Computed values

IrY deposited on a-SiO$_2$
functional: r2SCAN with HSE06 band edges
remark: a learned potential made the glass; doubtful
p-type barrier height: 5.933 eV